Simulation summary

Q: What does r2SCAN give for Al8 Cu1 Ru3 (space group C2/m)?
A: The conventional cell volume (24 atoms) is 331.1 Å³.

Task: estimate the LAK result for Be4FeSi (space group F-43m).
Answer: conventional cell volume 198.7 Å³ and number of formula units Z 4

Q: What does r²SCANh give for Bi2 Cu1 Fe1 O6 (space group P2₁/c)?
A: The conventional cell volume is 231.2 Å³ and the number of formula units Z is 2.

Task: estimate the B3LYP result for Ge1 Mg2 N4 Sn1 (space group I4̄).
Answer: conventional cell volume 208.6 Å³, number of formula units Z 2 and volume per atom 13.04 Å³

Task: estimate the r²SCAN+U result for barium diuranate (space group I4₁/amd).
Answer: conventional cell volume 616.4 Å³ and number of atoms in the cell 40

Q: What does LDA give for CsLuCdBr6 (space group P312)?
A: The conventional cell volume (Z = 1) is 328.2 Å³.

Task: estimate the r2SCAN result for Ir1 K2 O6 Zr1 (space group Fm3̄m).
Answer: conventional cell volume (40 atoms) 516.4 Å³ and volume per atom 12.91 Å³

Q: What does r²SCAN+D4 give for Zn2SiO4 (space group R-3)?
A: The conventional cell volume (hexagonal axes) is 1552 Å³, the number of formula units Z is 18 and the volume per atom is 12.32 Å³.

Task: estimate the PET-MAD-S 1.6 (machine-learned potential) result for HgSe (space group R3m).
Answer: conventional cell volume (hexagonal axes) 536.9 Å³, number of atoms in the cell 18 and volume per atom 29.83 Å³

Q: What does PBE give for Fe2CoIn (space group P4/mmm)?
A: The conventional cell volume (4 atoms) is 54.72 Å³ and the volume per atom is 13.68 Å³.

Q: What does HSEsol give for Al2SbAs (space group I-42d)?
A: The conventional cell volume is 407.2 Å³ and the number of formula units Z is 4.

Task: estimate the r2SCAN result for F6 K1 Pd2 Rb1 (space group Pmn2₁).
Answer: conventional cell volume (20 atoms) 313.0 Å³ and volume per atom 15.65 Å³

Task: estimate the PET-OMat-S (machine-learned potential) result for full-Heusler VCo₂Sn.
Answer: conventional cell volume 217.7 Å³ and number of formula units Z 4

Task: estimate the PBE result for ordered Ge₀.₂₅Si₀.₇₅O₂ (space group C2).
Answer: conventional cell volume 368.8 Å³ and number of atoms in the cell 24

Q: What does WC give for RbSnInBr4Cl2 (space group C2)?
A: The conventional cell volume (18 atoms) is 669.5 Å³.

Task: estimate the r2SCAN result for Au3 Sb1 Se1 Te3 (space group R3m).
Answer: conventional cell volume (hexagonal axes) 649.3 Å³ and number of atoms in the cell 24

Task: estimate the HSE06+D3 result for ScGaS3 (space group Cmc21).
Answer: conventional cell volume (Z = 4) 401.4 Å³ and volume per atom 20.07 Å³

Q: What does PBEsol give for Ca1 O6 Pb2 Ru1 (space group P2₁/c) (remark: doubtful)?
A: The conventional cell volume is 268.6 Å³, the number of formula units Z is 2 and the volume per atom is 13.43 Å³.

Task: estimate the r2SCAN result for Cu2 O8 Pd5 (space group Immm).
Answer: conventional cell volume 404.1 Å³, number of formula units Z 2 and volume per atom 13.47 Å³

Task: estimate the PBEsol result for Sc4Ir2CoNi (space group C2/m).
Answer: conventional cell volume 250.2 Å³ and number of formula units Z 2

Task: estimate the r²SCAN+rVV10 result for Ge₂HBr·2H₂O (space group Cm).
Answer: conventional cell volume 280.6 Å³, number of formula units Z 2 and volume per atom 14.03 Å³

Task: estimate the r2SCAN result for S2 Tl1 Y1 (space group P3̄m1).
Answer: conventional cell volume 106.3 Å³ and number of formula units Z 1

Q: What does r²SCAN+rVV10 give for N7 Ti6 (space group P3̄m1)?
A: The conventional cell volume is 122.7 Å³, the number of formula units Z is 1 and the volume per atom is 9.440 Å³.

Q: What does r²SCAN+rVV10 give for Hg1 N2 S2 Th2 (space group C2/m)?
A: The conventional cell volume is 285.7 Å³ and the number of atoms in the cell is 14.